At the CHGNet 0.3.0 (machine-learned potential) level, Pb3Ge3WO12 in R3 shows a conventional cell volume (hexagonal axes, 57 atoms) of 1033 Å³ and a volume per atom of 18.13 Å³.
According to r2SCAN meta-GGA, VCsI3 in P63/mmc has a cell volume V (Z = 2) of 400.8 Å³ and a volume per atom of 40.08 Å³.
At the r2SCAN meta-GGA level, Sc3CuO6 in R-3 shows a unit-cell volume (hexagonal axes, 60 atoms) of 678.6 Å³.
According to DFT (PBEsol), Ag5Sr in P6/mmm has a unit-cell volume of 125.1 Å³ and a number of atoms in the cell of 6.
At the r2SCAN meta-GGA level, PdSc5Si4 in P4/mmm shows a unit cell volume of 179.2 Å³, a number of atoms in the cell of 10 and a volume per atom of 17.92 Å³.
According to DFT (PBEsol), PbZrMg2 in P4/mmm has a conventional cell volume (4 atoms) of 86.38 Å³.
According to DFT (PBE), Ga5N3As2 in Cm has a volume of the unit cell (Z = 2) of 322.0 Å³.
According to r2SCAN meta-GGA, SrBa2Sb2 in P3m1 has a volume of the unit cell of 215.0 Å³ and a number of atoms in the cell of 5.